Calculated properties

[DFT (r2SCAN)] monoclinic Ag2In (C2/c): stiffness matrix element C46 = 0.0 GPa